First-principles data

HSE06 hybrid DFT predicts that Ni interstitial migration in bixbyite In₂O₃ (doubly positive, unpaired electrons: 2) has a migration barrier (in all three dimensions) of 1.23 eV.
r2SCAN meta-GGA gives H interstitial migration in θ-Al₂O₃ (singly positive) (remark: this method missed its lab check) a migration barrier (along [0 1 0]) of 0.32 eV.